Simulation summary

At the r2SCAN level, the Pt$_2$Si/CdSe(000$\bar{1}$) interface shows an interface energy of 1.20 J/m².